Q: What does PBEsol give for a sheet of ZrTi2Sn2S10?
A: The electron affinity χ is 5.80 eV.

Q: What does r2SCAN with HSE06 band edges give for chalcopyrite BeSiAs2?
A: The p-type limit of E_F − E_V is -0.38 eV and the E_C − E_F at the n-type dopability limit is 0.16 eV.

Task: estimate the r2SCAN with spin–orbit coupling result for Ca2Pd2Ge (Fdd2) (remark: The undoped crystal's own electrons and holes change the coefficient by 10 μV/K or more up to 10²⁰ per cm³ at 300 K, up to 10²¹ at 600 K and up to 10²¹ at 900 K, and the second set's often at heavier doping and lower temperature too. Those values, of which some even have their sign reversed, hang on the overlap, and on giving electrons and holes the same relaxation time. HSE06 gives these bands no gap).
Answer: intrinsic thermopower at 300 K with a scattering rate proportional to the density of states 41 μV/K, intrinsic thermopower at 600 K with a scattering rate proportional to the density of states 50 μV/K and intrinsic thermopower at 900 K with a scattering rate proportional to the density of states 46 μV/K

Task: estimate the r2SCAN result for Rh4PdPt4 (I4/mmm).
Answer: G-modulus 101 GPa, Young's modulus E 264 GPa, Poisson's ratio 0.31, calculated density 16.3 g/cc, B 232 GPa and universal anisotropy index A^U 0.53

Task: estimate the r2SCAN+U shifted to the HSE06 gap result for Li3CuNi2O6 (C2/m).
Answer: calculated absorption onset relative to the band gap 0.27 eV, threshold energy for direct absorption of 10 per micrometer 2.45 eV, 589 nm absorption coefficient due to k-conserving transitions 0.00 per μm and ideal solar cell efficiency η (thickness L = 0.5 μm, direct absorption) 13.3 %

Task: estimate the r2SCAN+U, at the ground state's structure result for LaTeI (Pmmn).
Answer: estimated energy separation from the Ce³⁺ 5d state to the conduction band minimum 0.14 eV

Task: estimate the r2SCAN result for SrThF6 (Fm-3m).
Answer: average QTAIM atomic volume of Sr 17.9 Å3, average QTAIM atomic volume of Th 18.8 Å3 and average QTAIM atomic volume of F 19.1 Å3

Q: What does v2-sregTM give for MnGeSe4 (P2/m) (spins alternating (100) planes)?
A: The DOS within ~0.4 eV of E_F is 0.329 states/eV per atom and the maximum site-projected spin moment is 2.828 μ_B.

Task: estimate the r2SCAN result for AgScGeS3 (Cmcm).
Answer: shortest Ag–S distance 2.41 Å, shortest Ge–S distance 2.44 Å and shortest Sc–S distance 2.56 Å

Q: What does r2SCAN give for LaRh6As4 (P-6m2) (remark: metallic, and in good metals electrons carry most of the heat)?
A: The B/G ratio is 3.22, the speed of longitudinal sound waves is 5.14 km/s, the S-wave velocity V_S is 2.41 km/s, the average acoustic velocity is 2.71 km/s, the characteristic Debye temperature Θ is 321 K and the κ_L,min is 0.87 W/m·K.

Task: estimate the r2SCAN result for Zr3Ti2Ga3 (P63/mcm) (remark: the magnetic order is undecided).
Answer: maximum atomic magnetic moment μ_max 0.59 μ_B, saturation magnetic polarisation J_s 0.14 T, absolute spin polarisation at the Fermi level 46 % and ferromagnetic stabilization energy relative to the lowest competing magnetic order 1 meV per magnetic atom

Q: What does PBEsol give for GaAl2B2N5 (Cm)?
A: The m_e* is 0.41 m0.

Q: What does r2SCAN give for ScRh3B2 (P6/mmm)?
A: The G-modulus is 112 GPa, the Young's modulus E is 289 GPa, the Poisson's ratio is 0.29, the calculated density is 8.28 g/cc, the B is 233 GPa and the universal anisotropy index A^U is 0.06.

Q: What does r2SCAN give for Hf3Ni2Rh2As4 (Pm)?
A: The total DOS at the Fermi energy calculated with SOC is 0.56 per eV per atom.

Q: What does r2SCAN+U give for MnAlCrO4 (Imma)?
A: The C11 is 302 GPa, the C12 is 103 GPa, the C13 is 143 GPa, the C22 is 334 GPa, the C23 is 173 GPa and the C33 is 264 GPa.

Q: What does r2SCAN give for CsTaSBr4(100) surface (C2) (11.3 Å film)?
A: The E_vac − E_VBM is 6.90 eV.